DFT results

At the r2SCAN level, MnAu3 (Pm-3m) shows a magnetic moment per atom of 0.00 μ_B/atom.